{"formula": "tetragonal SrCaGa2N2", "sg": "No. 99", "case": "T/K = 300", "xc": "r²SCAN", "remark": "metallic, and in good metals electrons carry most of the heat; the lattice part leaves out scattering by electrons, so may be too high", "lattice thermal conductivity [W/(m K)]": 2.6, "isotopically pure lattice thermal conductivity [W/(m K)]": 2.6, "κ_lat (grain size 100 nm) [W/(m K)]": 2.1, "lattice thermal diffusivity [mm²/s]": 1.2, "CV per unit volume [MJ/(m³ K)]": 2.08, "heat-capacity-weighted anharmonic linewidth (% of frequency)": 2.7}
{"formula": "colquiriite LiCaAlF6", "case": "T/K = 300", "xc": "r²SCAN", "κL along a [W/(m K)]": 4.5, "lattice contribution to the b-axis thermal conductivity [W/(m K)]": 4.5, "lattice thermal conductivity along the c axis [W/(m K)]": 4.9, "expt.": "thermal conductivity = 5.5 W/(m K) (single crystal), thermal conductivity = 5.1 W/(m K) (colquiriite, single crystal, along c, undoped)"}
{"formula": "cubic La3Al5S12", "sg": "No. 230", "case": "T/K = 600", "xc": "r²SCAN", "lattice thermal conductivity [W/(m K)]": 1.9, "isotopically pure lattice thermal conductivity [W/(m K)]": 2.1, "κ_lat (grain size 100 nm) [W/(m K)]": 1.4, "lattice thermal diffusivity [mm²/s]": 1.0, "CV per unit volume [MJ/(m³ K)]": 1.83, "heat-capacity-weighted anharmonic linewidth (% of frequency)": 3.3}
{"formula": "monoclinic NiCoP4O12", "sg": "No. 15", "case": "T/K = 600", "xc": "r2SCAN+U", "κL along a [W/(m K)]": 1.1, "lattice contribution to the b-axis thermal conductivity [W/(m K)]": 1.3, "lattice thermal conductivity along the c axis [W/(m K)]": 1.2}